First-principles data

Compound  Space group  Case  Theory  Result
Li2NiMnTi2O8  C2/m, no. 12  -  r2SCAN+U  calculated minimum vertical gap between the valence and conduction bands 1.75 eV
Y4N2Se2S  C2/m, no. 12  conduction electrons  r2SCAN+SOC  highest power factor normalised by the relaxation time at room temperature 11 ×10¹⁰ W/(m K² s); highest power factor normalised by the relaxation time at 600 K 20 ×10¹⁰ W/(m K² s); highest power factor normalised by the relaxation time at 900 K 28 ×10¹⁰ W/(m K² s)
Ga6Te5Se  Cmc21, no. 36  start: r²SCAN  GW (G₀W₀@r2SCAN)  calculated VBM–CBM gap 1.5 eV
MgCdGe2P4  I-4  (001) surface  r2SCAN+rVV10  surface energy per unit area 1.0 J/m²
Na2CuHgF8  P-1  -  r²SCAN  net spin moment 0.1 Bohr magnetons per atom
Sr4Al3Sn  Pmm2, no. 25  -  r²SCAN  worst-axis resistivity scaling figure of merit ρ_0 × λ 90.3 ×10⁻¹⁶ Ω m²; transport spin polarization -17 %
HfReB2  Amm2, no. 38  -  HSE  D(E) averaged from about 0.2 eV below to about 0.2 eV above E_F 0.331 states/eV per atom; avg. Fermi velocity v_F 5.592 10⁵ m/s
C22H24N2O6  P-1  -  r2SCAN+rVV10  E_above_hull 147 meV atom⁻¹; E_coh 4.97 eV/atom; theoretical density 1.56 g/cm³